Q: What does r²SCAN shifted to the HSE06 gap give for LaGaIrO6 (P-31c)?
A: The static index of refraction (electronic only) is 2.45, the electronic contribution to the dielectric constant is 5.99, the index of refraction n for 589 nm light is 3.24, the optical birefringence (λ → ∞) is 0.174, the birefringence Δn at 589 nm is 0.862 and the direct optical absorption onset E_onset at 1 μm⁻¹ is 2.05 eV.

Task: estimate the r²SCAN with spin–orbit coupling result for Ag2CuAsO4 (P1, triclinic) (remark: The undoped crystal's own electrons and holes change the coefficient by 10 μV/K or more up to 10¹⁸ per cm³ at 300 K, up to 10²⁰ at 600 K and up to 10²¹ at 900 K, and the second set's often at heavier doping and lower temperature too. Those values, of which some even have their sign reversed, hang on the gap, and on giving electrons and holes the same relaxation time. r2SCAN usually makes a gap too narrow. HSE06 gives these bands a gap of 1.07 eV).
Answer: intrinsic conductivity normalised by the relaxation time τ at 300 K 0.010 ×10¹⁸ per Ω m s, intrinsic conductivity normalised by the relaxation time τ at 600 K 0.56 ×10¹⁸ per Ω m s and intrinsic conductivity normalised by the relaxation time τ at 900 K 2.6 ×10¹⁸ per Ω m s

Task: estimate the r²SCAN+rVV10 result for hafnium oxide (100) (P4_2/nmc)/zinc oxide (11-20) (P6_3mc), lattice match 2.
Answer: W_sep 1.72 J/m^2, shortest film–substrate distance 1.96 Å and interface dipole -0.639 eV

Q: What does r²SCAN+rVV10 give for iridium oxide (110) (P4_2/mnm)/Bi2Te2Se (0001) (R-3m) (remark: this method failed a lab check: work of separation)?
A: The W_sep is 0.72 J/m^2.

Q: What does DFT (r2SCAN) give for the (21-32) surface of Ca2MgO3 (P-3m1, trigonal) (Ca2MgO3-terminated, with Ca2MgO3 beneath, from the bulk band edges)?
A: The surface ionization potential is 4.53 eV.

Task: estimate the r²SCAN+rVV10 result for Ta7Se12 (C2/m).
Answer: DOS at E_F 0.38 per eV per atom

Q: What does DFT (r2SCAN) give for BaCaCuGe2Si (Fmmm, orthorhombic)?
A: The per-atom electron population of the occupied Ge(4p) states is 3.5, the Ge 4p-band center vs. E_F (occupied states) is -2.54 eV, the per-atom electron population of the occupied Si(3p) states is 3.4 and the Si 3p-band center vs. E_F (occupied states) is -2.83 eV.

Q: What does DFT (r2SCAN) give for ordered Fe3Ge0.5Si0.5 (P4/mmm, tetragonal)?
A: The ρλ product along the least favorable axis is 11.3 ×10⁻¹⁶ Ω m² and the transport spin polarization P_t is 73 %.

Q: What does DFT (r2SCAN) give for WAlS4 (Cmmm, orthorhombic) (+5.4% [100]/[001] shear strain)?
A: The mean density of states in a window of roughly ±0.2 eV centred on E_F is 0.577 states/eV per atom, the ΔE vs. the undeformed cell is 11.87 meV per atom and the shear stress τ is 3.680 GPa.

Q: What does DFT (r2SCAN) give for KGaOS (Pmc2_1, orthorhombic)?
A: The E_f is -1.59 eV/atom.

Task: estimate the first-order quasi-harmonic phonons in HSE06+D3 (with r²SCAN's k-mesh correction) result for Ta3Te2 (I4/mmm, tetragonal).
Answer: Reuss bound on the bulk modulus at 300 K calculated with the HSE06 hybrid functional 85.6 GPa, vibrationally corrected HSE06 volume V at T = 300 K 20.70 Å³/atom and HSE06 share of the thermal expansion from γ > 0 modes offset by γ < 0 modes at 300 K 0.00 %

Task: estimate the DFT (LDA) result for Ca3CdF4Cl4 (Pm, monoclinic) (remark: doubtful: it includes the strain energy of another functional's geometry).
Answer: energy of mixing ΔE_mix (reference states: CdFCl and CaFCl, both in space group R-3m) -5.397 meV per atom